Crystal & Theory & E_f [eV atom⁻¹] & observed \\
\hline
B8 barium oxide & HSEsol & -2.5 & BaO (rock-salt, Fm-3m): formation enthalpy -133.4 kcal/mol, or -2.892 eV/atom (298 K) \\